## In2Se3-up on MgPSe3
r2SCAN+rVV10 with HSE06 band edges results
remark: this method failed a lab check: barrier for holes
hole barrier from the lower sheet into the upper: 0.271 eV

## Pd4CuIn3 (P4/mmm, tetragonal)
r²SCAN results
electrons per atom (filled shells, Pd 4d): 9.4
band centre from the Fermi level (filled shells, Pd 4d): -3.26 eV
electrons per atom (filled shells, Cu 3d): 9.8
band centre from the Fermi level (filled shells, Cu 3d): -2.34 eV
electrons per atom (filled shells, In 5s): 1.0
band centre from the Fermi level (filled shells, In 5s): -6.82 eV

## PdPt2Sb2 (R-3m, rhombohedral), -1% uniaxial strain along [1-100]
r²SCAN results
lowest optical phonon at the zone centre (negative if imaginary): 67.39 cm⁻¹

## Zn4OF6 (P63mc, hexagonal)
r²SCAN results
bulk over shear modulus: 3.83
longitudinal sound speed: 5.58 km/s
transverse sound speed: 2.45 km/s
mean sound speed: 2.77 km/s
Debye temperature: 379 K
minimum lattice thermal conductivity: 1.2 W/(m K)

## Gd5Sn3O (P63/mcm, hexagonal)
r²SCAN results
computed band gap with spin-orbit coupling: 0.00 eV

## YPd9Ga2 (P4/mmm, tetragonal)
r²SCAN results
interband ε2 (0.5 eV): 50
interband ε2 (0.75 eV): 46
interband ε2 (1 eV): 34
interband ε2 (1.25 eV): 34
interband ε2 (1.5 eV): 30
interband ε2 (2 eV): 23

## MgHfPt4Si2 (Amm2, orthorhombic)
r²SCAN results
electrons per atom (filled shells, Hf 5d): 3.0
band centre from the Fermi level (filled shells, Hf 5d): -3.48 eV
electrons per atom (filled shells, Pt 5d): 9.0
band centre from the Fermi level (filled shells, Pt 5d): -4.27 eV
electrons per atom (filled shells, Si 3p): 3.0
band centre from the Fermi level (filled shells, Si 3p): -5.08 eV

## Au3Sb2F18 (P21/c)
r2SCAN+rVV10 results
distance to the next valence band of its spin: 0.51 eV

## C24H22Mn3N28 (C2, monoclinic)
r2SCAN+rVV10 results
electron mass (along c): 8.3 m_e
electron mass (along b): 15 m_e
electron mass (normal to the bc plane): 44 m_e

## Hf4RhAu (P4/mmm, tetragonal), neutral hafnium vacancy (V_Hf) (12-fold site), 24-atom cell
LAK results
density of states within about 0.4 eV of the Fermi level: 0.757 states/eV per atom

## KU3O9 (Cmmm)
r2SCAN+U shifted to the HSE06 gap results
refractive index at 589 nm (along a): 2.09
refractive index at 589 nm (along b): 2.10
refractive index at 589 nm (along c): 2.16

## KCa(NH2)3(010) (P21/c, monoclinic), top layer H, then KNH3
r²SCAN results
surface energy: 0.13 J/m²

## La2Fe9Al (Cmmm)
r²SCAN results
shear modulus: 40.4 GPa
Young's modulus: 106 GPa
Poisson ratio: 0.31
density: 7.01 g/cm³
hydrostatic bulk modulus: 89.6 GPa
universal anisotropy index: 1.3

## CuPN2 (I-42d)
r²SCAN results
remark: without LO-TO splitting
highest zone-center phonon: 1027 cm⁻¹

## Rb2HgBr (Cmcm, orthorhombic)
r2SCAN+rVV10 results
colour CIELAB (L*): 44
colour CIELAB (a*): 5
colour CIELAB (b*): 17
colour CIELAB (C*): 18

## SrLa5Sn3 (P63/mcm, hexagonal)
r²SCAN results
electrons per atom (filled shells, La 5d): 2.3
band centre from the Fermi level (filled shells, La 5d): -1.55 eV
electrons per atom (filled shells, La 4f): 0.1
band centre from the Fermi level (filled shells, La 4f): -1.13 eV
electrons per atom (filled shells, Sn 5s): 1.4
band centre from the Fermi level (filled shells, Sn 5s): -7.16 eV

## C2/m Ga2O3(100) on Fm-3m MgO(100)
r2SCAN+rVV10 with dielectric-dependent hybrid r2SCAN band edges results
remark: this method missed its lab check
valence offset (film less substrate): -0.13 eV
conduction offset (film less substrate): -3.42 eV

## VCoGe (F-43m, cubic)
r²SCAN results
rms displacement along one axis at 0 K (V): 0.038 Å
rms displacement along one axis at 0 K (Co): 0.036 Å
rms displacement along one axis at 0 K (Ge): 0.036 Å

## chromium monoarsenide (CrAs) (P63/mmc, hexagonal)
r²SCAN results
magnetic moment: 0.00 μB per atom
experiment: CrAs (zincblende, F-43m): saturation moment per atom = 1.5 μB (film, 300 K, epitaxial on GaAs(001), field in plane, SQUID magnetometry)

## VAl12 (Im-3, cubic)
r²SCAN results
elastic constant (C11): 162 GPa
elastic constant (C12): 54.1 GPa
elastic constant (C44): 51.2 GPa

## Ta2CuP (P21/m, monoclinic)
r²SCAN results
states at the Fermi level: 0.26 per eV per atom

## barium metasilicate (BaSiO3) (P212121, orthorhombic), Si 2p3/2 core level
HSE06 results
binding energy from the valence band top: 98.34 eV

## Ca2BiTaO6 (Cmc21, orthorhombic)
r²SCAN results
mean Bader charge (Ca): 1.62 e
mean Bader charge (Bi): 1.89 e
mean Bader charge (Ta): 2.74 e
mean Bader charge (O): -1.31 e

## Sr4PI5 (C2/m, monoclinic)
r²SCAN results
r2SCAN gap without the coupling: 2.34 eV